- Al3CoSc3Si2 in P-62m: r2SCAN ε2^inter(3 eV) 19, ε2^inter(5 eV) 9.1
- AcPuS4Tl2 in P2/m: r²SCAN+rVV10 E above hull 37 meV atom⁻¹, cohesive energy per atom 4.67 eV/atom, D_calc 7.24 g/cm3, formation energy with SOC -1.554 eV/atom
- AmCrO6Te in P-31c: HSE06 maximum absolute site-projected moment within Am spheres 5.49 μ_B, maximum absolute site-projected moment within Cr spheres 2.45 μ_B
- BiNa2PuS4 in P2/m: r2SCAN computed VBM–CBM gap 1.07 eV
- FFeNaO4P in C2/c: r²SCAN+U effective hole mass along a direction tilted 8° from the normal to the b–c plane 1.6 m_e, m*h,b 2.5 m_e, mh* (8° from c) 3.9 m_e
- Mo2Nb2TaW6 in Cm, -3% equibiaxial strain in (100), other strain components zero: r2SCAN electronic DOS in a window of about ±0.4 eV centered on the Fermi energy 0.404 states/eV per atom, E_strain 62.26 meV atom⁻¹, ⟨σ∥⟩ (tension positive) -21.85 GPa
- Co4GaSc4 in C2/m: r2SCAN magnetic moment per atom 0.00 Bohr magnetons per atom
- AlGa3Ni4 in R3: r2SCAN average imaginary part of the interband relative permittivity (800–2500 nm) 39